Simulation summary

crystal; space group; method; result
TiCuSi (titanium copper silicide); Pnma; r2SCAN+rVV10; volume of the unit cell (Z = 4) 161.9 Å³
MnSnO4; Cmmm; PBE+U; "cell volume V 134.3 Å³; number of formula units Z 2"
Li4H4SeSO10; P1; r2SCAN+D4; cell volume V (20 atoms) 207.3 Å³
In5P3As2; R3m; PET-MAD-S 1.6 (machine-learned potential); "unit cell volume (hexagonal axes) 803.3 Å³; number of formula units Z 3; volume per atom 26.78 Å³"